Within r2SCAN+rVV10, SnReS4 (P2/m) is found to have a unit-cell volume of 121.6 Å³ and a number of atoms in the cell of 6.
Pd3Au3InSb (Pm) was studied in DFT (LDA), where its unit cell volume (8 atoms) equals 134.1 Å³.
Within r2SCAN+rVV10, RbGaI2 (R-3m) is found to have a unit cell volume (hexagonal axes, 12 atoms) of 498.4 Å³ and a volume per atom of 41.53 Å³.
Within WC, SrP6 (Pm-3m) is found to have a volume of the conventional unit cell (7 atoms) of 184.8 Å³ and a volume per atom of 26.40 Å³.
Within DFT-r2SCAN, MgMnGa2 (P4/mmm) is found to have a cell volume V of 64.80 Å³, a number of atoms in the cell of 4 and a volume per atom of 16.20 Å³.
Within r2SCAN+rVV10, Ag5SbPON (P21) is found to have a unit-cell volume of 1234 Å³ and a number of formula units Z of 8.
Within DFT-r2SCAN, La6Zn5In (Cmmm) is found to have a conventional cell volume of 654.2 Å³ and a number of formula units Z of 2.
Within RPBE, CaCuO2 (P4/mmm) is found to have a unit-cell volume of 50.03 Å³ and a number of atoms in the cell of 4.
Sn7Ge (I-42m) was studied in DFT-r2SCAN, where its unit cell volume equals 424.8 Å³, its number of formula units Z equals 2 and its volume per atom equals 26.55 Å³.
NaAgCrO4 (I-4) was studied in vdW-DF2, where its volume of the conventional unit cell (14 atoms) equals 257.9 Å³.
Within r2SCAN+U, NaMnGeF5 (C2/c) is found to have a unit cell volume (32 atoms) of 488.6 Å³.
YMoN2 (C2/m) was studied in DFT-r2SCAN, where its unit cell volume equals 189.6 Å³ and its number of atoms in the cell equals 16.